First-principles data

NbPd4 (space group I4/m), -0.5% biaxial strain in the (001) plane / r2SCAN-L / mean atomic volume: 15.5 Å³/atom